Computed values

According to PET-OMat-S (machine-learned potential), scandium gallium aluminum nitride (ScGaAl<sub>2</sub>N<sub>4</sub>) in R3m has a cell volume (hexagonal axes) of 229.0 Å³ and a number of atoms in the cell of 24. According to r²SCAN, the Ho-Tl compound Ho<sub>5</sub>Tl<sub>3</sub> in I4/mcm has a unit-cell volume (32 atoms) of 902.4 Å³. According to r²SCAN, the Mn-Ni-Pt-Ga compound Mn<sub>4</sub>Ni<sub>4</sub>PtGa in R-3m has a volume of the conventional unit cell (hexagonal axes) of 386.7 Å³, a number of atoms in the cell of 30 and a volume per atom of 12.89 Å³. According to r2SCAN+rVV10, potassium magnesium telluride (K<sub>2</sub>MgTe<sub>2</sub>) in Ibam has a cell volume V (20 atoms) of 738.6 Å³. At the PET-OMat-S (machine-learned potential) level, Ag2GeS2Te in Cmc21 shows a volume of the unit cell (Z = 4) of 620.3 Å³ and a volume per atom of 25.85 Å³. According to HSE, hafnium telluride (HfTe) in Pnma has a volume of the unit cell (8 atoms) of 189.5 Å³ and a volume per atom of 23.69 Å³. At the r²SCAN level, zirconium nickel phosphide (ZrNi<sub>4</sub>P<sub>2</sub>) in P4<sub>2</sub>/mnm shows a unit-cell volume (Z = 2) of 168.4 Å³. According to GGA-PBEsol, Ba<sub>3</sub>AsCl<sub>3</sub> in Pm-3m has a conventional cell volume of 257.9 Å³ and a number of formula units Z of 1. At the r²SCAN level, manganese iron germanide (Mn<sub>9</sub>Fe<sub>11</sub>Ge<sub>12</sub>) in C2/m shows a unit-cell volume of 883.2 Å³ and a number of atoms in the cell of 64. At the GFN1-xTB (tight binding) level, indium gallium aluminum nitride (In<sub>5</sub>GaAlN<sub>7</sub>) in R3m shows a unit cell volume (hexagonal axes) of 667.3 Å³ and a number of formula units Z of 3. At the WC level, RbCN in R3m shows a cell volume (hexagonal axes, Z = 3) of 189.9 Å³. At the rev-vdW-DF2 level, strontium bismuth selenide (Sr<sub>3</sub>Bi<sub>2</sub>Se<sub>6</sub>) in R-3m shows a unit-cell volume (hexagonal axes) of 1004 Å³ and a number of formula units Z of 3. According to MACE-MPA-0 (machine-learned potential), the Zr-Mo compound Zr<sub>5</sub>Mo in C2/m has a unit cell volume of 263.0 Å³ and a number of formula units Z of 2. At the GGA-PBEsol level, RbAuF4 in P4/mmm shows a unit cell volume of 117.2 Å³, a number of formula units Z of 1 and a volume per atom of 19.53 Å³. According to GGA-PBEsol, potassium neptunium selenide (KNp<sub>2</sub>Se<sub>6</sub>) in Immm has a unit cell volume of 462.5 Å³, a number of formula units Z of 2 and a volume per atom of 25.69 Å³. At the HSEsol level, magnesium lanthanum nickel phosphide (MgLaNi<sub>2</sub>P<sub>2</sub>) in P-3m1 shows a unit-cell volume (Z = 1) of 92.63 Å³. According to r²SCAN, sodium phosphide (Na<sub>3</sub>P) in Fm-3m has a volume of the unit cell of 332.3 Å³ and a number of formula units Z of 4. According to BLYP+D3(BJ), BiAsSe<sub>3</sub> in R3m has a volume of the unit cell (hexagonal axes, Z = 3) of 383.8 Å³. At the revPBE level, Ba4Cu3Ge20 in Pm-3n shows a unit cell volume (54 atoms) of 1292 Å³ and a volume per atom of 23.92 Å³. At the r²SCAN level, Al3P2As in P3m1 shows a unit cell volume (Z = 1) of 127.8 Å³ and a volume per atom of 21.30 Å³. At the r²SCAN level, rock-salt NbC in Fm-3m shows a volume of the conventional unit cell of 89.95 Å³ and a number of atoms in the cell of 8. According to GGA-PBEsol, orthorhombic tridymite (SiO2) in C2221 has a volume of the conventional unit cell (24 atoms) of 365.9 Å³. At the GGA-PBE level, zirconium niobium titanium silicide (Zr<sub>3</sub>NbTi<sub>4</sub>Si<sub>8</sub>) in Pmm2 shows a cell volume V of 257.4 Å³ and a number of formula units Z of 1. At the GGA-PBEsol level, Na<sub>3</sub>In<sub>3</sub>SeS<sub>5</sub> in P31m shows a volume of the unit cell of 256.6 Å³, a number of atoms in the cell of 12 and a volume per atom of 21.39 Å³.